First-principles data

Q: What does PET-OMat-S (machine-learned potential) give for CdSnS2 (space group R-3m)?
A: The E_form is -0.46 eV per atom.